DFT results

Formula  Space group  Theory  Result
Ta5Al  Cmmm  DFT-HSE06  cell volume 212.4 Å³; number of formula units Z 2; volume per atom 17.70 Å³
U-Sn compound USn  Pm-3m, cubic  DFT-HSE06  cell volume 53.17 Å³; number of atoms in the cell 2
Pd-Ag-Cd compound PdAg5Cd  Imm2, orthorhombic  DFT-r2SCAN  cell volume 241.1 Å³; number of formula units Z 2
CaBi2ThO6  P-1  DFT-r2SCAN  cell volume (Z = 2) 332.4 Å³
barium indium oxide (Ba2In2O5)  Pmm2, orthorhombic  DFT-r2SCAN  cell volume 151.1 Å³; number of atoms in the cell 9
lead platinum chloride (PbPtCl6)  R-3m, rhombohedral  r2SCAN+rVV10  cell volume (hexagonal axes, 24 atoms) 637.4 Å³
Ir-Ni compound Ir8Ni  I4/mmm, tetragonal  GFN1-xTB (tight binding)  cell volume (Z = 2) 272.7 Å³; volume per atom 15.15 Å³
sodium magnesium fluoride (NaMgF3)  R3c, rhombohedral  r2SCAN+U  cell volume (hexagonal axes) 341.1 Å³; number of atoms in the cell 30
Hf-Pt-Cu compound HfPt2Cu  P4/mmm, tetragonal  optB88-vdW  cell volume 63.42 Å³; number of formula units Z 1
Cd3Zn3SSe5  P3m1, trigonal  M06-SX  cell volume 299.9 Å³; number of atoms in the cell 12
sodium calcium phosphide (NaCaP)  F-43m, cubic  PET-OMAD-S (machine-learned potential)  cell volume (12 atoms) 302.9 Å³
ordered Al0.25Ga0.75As  Cm, monoclinic  DFT (LDA)  cell volume 357.3 Å³; number of atoms in the cell 16; volume per atom 22.33 Å³
HfSTe  F-43m, cubic  DFT-PBEsol  cell volume (48 atoms) 1284 Å³
ScOCl  Pmmn, orthorhombic  HSE06+D3(BJ)  cell volume 108.0 Å³; number of atoms in the cell 6
Ba2AsCl  R-3m  DFT-r2SCAN  cell volume (hexagonal axes) 440.7 Å³; number of atoms in the cell 12
magnesium bismuth nitride (Mg6Bi2N)  Fm-3m, cubic  LAK  cell volume (36 atoms) 750.0 Å³
manganese tantalum molybdenum oxide (Mn2TaMoO6)  R3, rhombohedral  r2SCAN+U  cell volume (hexagonal axes) 355.8 Å³; number of atoms in the cell 30
tantalum niobium nitride (TaNbN2)  Imm2, orthorhombic  DFT-PBEsol  cell volume 85.25 Å³; number of formula units Z 2
Pb3SnTeSSe2  C2/m, monoclinic  DFT-r2SCAN  cell volume (32 atoms) 943.8 Å³; volume per atom 29.50 Å³
CsSnICl2  P4/mmm, tetragonal  PET-OMAD-S (machine-learned potential)  cell volume (5 atoms) 187.1 Å³; volume per atom 37.42 Å³
Fe-Rh-Al compound Fe8Rh3Al  Imm2, orthorhombic  DFT-r2SCAN  cell volume (Z = 2) 302.6 Å³; volume per atom 12.61 Å³
SrHg3Ti4O12  Im-3  DFT-r2SCAN  cell volume 459.2 Å³; number of formula units Z 2
Sn2PtSe5S  Cm, monoclinic  r2SCAN+rVV10  cell volume (Z = 2) 444.5 Å³
Ag4CdSi2S7  Cc, monoclinic  DFT-HSE06  cell volume 1240 Å³; number of atoms in the cell 56